- Ge1 Hg1 Li2 S3 Se1 (P1, #1), ordered P1 structure with 50% unlike-atom pairs: AM05 (remark: doubtful: it includes the strain energy of another functional's geometry) energy relative to the Cm order 8.349 meV/atom